Crystal & Symmetry & Method & Result \\
\hline
CuSbSe & Pnma & r2SCAN & electrons per atom (filled shells, Se 4p) 4.7; band centre from the Fermi level (filled shells, Se 4p) -4.13 eV \\
thallium calcium bismuth oxide (TlCaBiO$_{4}$) & Imma, No. 74 & r2SCAN & electrons per atom (filled shells, Tl 6s) 0.8; band centre from the valence band top (filled shells, Tl 6s) -6.03 eV; electrons per atom (filled shells, Tl 6p) 0.7; band centre from the valence band top (filled shells, Tl 6p) -3.69 eV; electrons per atom (filled shells, Bi 6s) 1.8; band centre from the valence band top (filled shells, Bi 6s) -8.34 eV \\
ScAg$_{8}$ intermetallic & I4/mmm, No. 139 & r2SCAN & electrons per atom (filled shells, Sc 3d) 1.8; band centre from the Fermi level (filled shells, Sc 3d) -2.45 eV; electrons per atom (filled shells, Ag 4d) 9.8; band centre from the Fermi level (filled shells, Ag 4d) -4.98 eV \\
Sr$_{3}$LaAg$_{4}$ intermetallic & P4/mmm, No. 123 & r2SCAN & electrons per atom (filled shells, La 5d) 2.5; band centre from the Fermi level (filled shells, La 5d) -1.75 eV; electrons per atom (filled shells, La 4f) 0.1; band centre from the Fermi level (filled shells, La 4f) -1.73 eV; electrons per atom (filled shells, Ag 4d) 9.9; band centre from the Fermi level (filled shells, Ag 4d) -4.98 eV \\
palladium gallium arsenide (Pd$_{5}$GaAs) & P4/mmm, No. 123 & r2SCAN & electrons per atom (filled shells, Pd 4d) 9.2; band centre from the Fermi level (filled shells, Pd 4d) -3.18 eV; electrons per atom (filled shells, Ga 4s) 1.2; band centre from the Fermi level (filled shells, Ga 4s) -6.74 eV; electrons per atom (filled shells, Ga 4p) 2.0; band centre from the Fermi level (filled shells, Ga 4p) -4.00 eV \\
C$_{15}$H$_{12}$N$_{6}$OPbS$_{2}$ & P$\bar{1}$, No. 2 & r2SCAN+rVV10 & electrons per atom (filled shells, O 2p) 4.6; band centre from the valence band top (filled shells, O 2p) -3.88 eV; electrons per atom (filled shells, N 2p) 3.5; band centre from the valence band top (filled shells, N 2p) -4.06 eV; electrons per atom (filled shells, H 1s) 0.7; band centre from the valence band top (filled shells, H 1s) -6.12 eV \\
yttrium indium sulfide (Y$_{2}$InS) & R$\bar{3}$m, No. 166 & r2SCAN+rVV10 & electrons per atom (filled shells, S 3p) 4.6; band centre from the Fermi level (filled shells, S 3p) -5.25 eV \\
C$_{2}$H$_{9}$Cl$_{2}$N$_{5}$ & P2$_{1}$/c, No. 14 & r2SCAN+rVV10 & electrons per atom (filled shells, C 2p) 1.7; band centre from the valence band top (filled shells, C 2p) -6.62 eV; electrons per atom (filled shells, H 1s) 0.5; band centre from the valence band top (filled shells, H 1s) -7.46 eV; electrons per atom (filled shells, N 2p) 3.9; band centre from the valence band top (filled shells, N 2p) -5.36 eV \\